With TM, we obtain for Ti4Se5 (I4/m) a volume of the conventional unit cell of 329.7 Å³, a number of formula units Z of 2 and a volume per atom of 18.32 Å³.
With rev-vdW-DF2, we obtain for RuAl5 (P-3m1, no. 164) a volume of the conventional unit cell of 94.29 Å³ and a number of atoms in the cell of 6.
Calculations on alpha-mercury diiodide with r2SCAN+rVV10 yield a volume of the conventional unit cell (6 atoms) of 241.4 Å³.
With r2SCAN, we obtain for potassium closo-hexaborate (Fm-3m, no. 225) a volume of the conventional unit cell (56 atoms) of 677.6 Å³.